Simulation summary

Crystal	Symmetry	Theory	Remark	Result
tetragonal CdZn₄Se₄S	I4̄	r²SCAN	-	magnetic moment per atom 0.00 μ_B/atom
monoclinic CrP₅O₁₅	P2₁/m	HSE06	-	calculated Eg 1.51 eV
orthorhombic Mo₄Co₂NiAg	Pmm2	HSE06	doubtful: it includes the strain energy of another functional's geometry	E_f 0.52 eV atom⁻¹
hexagonal Sc₃Zr₃MnTe₂	P6̄2m	r²SCAN	-	magnitude of the Zr quadrupole coupling constant 31.0 MHz; position of the highest-frequency peak in the zirconium NQR spectrum 8.97 MHz; Vzz(Mn) 4.79 ×10²¹ V/m²; manganese electric field gradient (EFG) asymmetry parameter 0.61; magnitude of the Mn quadrupole coupling constant 38.2 MHz; position of the highest-frequency peak in the manganese NQR spectrum 10.8 MHz